| compound | space group | method | result |
|---|---|---|---|
| Pd₅Sb₂ | C2/m, no. 12 | DFT (r2SCAN) | cell volume 475.7 Å³; number of atoms in the cell 28 |
| Na₂ThN₂ | P3̄m1, no. 164 | r2SCAN+rVV10 | cell volume 78.10 Å³; number of formula units Z 1; volume per atom 15.62 Å³ |